Crystal	Symmetry	Theory	Real relative permittivity (n² − k²) at 633 nm	Dielectric loss factor ε″ at 633 nm wavelength
BaMg2AgSi	I4mm	DFT (r2SCAN)	5.8	21
tetragonal SrAu4ZnIn	I-4m2, no. 119	DFT (r2SCAN)	-13	21
orthorhombic Ba2Au3Si	Pmm2, no. 25	DFT (r2SCAN)	-3.9	16
orthorhombic NbRh2Au	Pmmn, no. 59	DFT (r2SCAN)	7.6	32
orthorhombic TbRhGe2	Immm, no. 71	DFT (r2SCAN)	4.9	16
tetragonal Ti4CrPd3	P4/mmm, no. 123	DFT (r2SCAN)	-3.1	18
BaSr2Al9	R-3m	DFT (r2SCAN)	-11	26
NbNiSe3	P21/m	r2SCAN+rVV10	4.1	13
Sc5HfAg4	P4/mmm	DFT (r2SCAN)	-2.8	8.7
rhombohedral YZrZn17	R3m, no. 160	DFT (r2SCAN)	4.2	29
MnRh2Ir5	I4/mmm	DFT (r2SCAN)	-23	41
Ba3Zn4Ga4	Immm	DFT (r2SCAN)	-2.6	12